r²SCAN+D4 gives Sr2Bi2O2Te3 (C2/m) a unit-cell volume of 506.4 Å³ and a number of formula units Z of 2.
PBEsol gives CuHg$_{2}$BSe$_{2}$S$_{2}$ (Pmn2$_{1}$, #31) a unit-cell volume of 326.5 Å³ and a number of formula units Z of 2.
HSE12 gives La2NiP (Pnma) a unit-cell volume of 377.2 Å³ and a number of atoms in the cell of 16.
r²SCAN+SOC gives CsRbTlInTe$_{2}$ (Pm, #6) a unit-cell volume (Z = 2) of 522.6 Å³.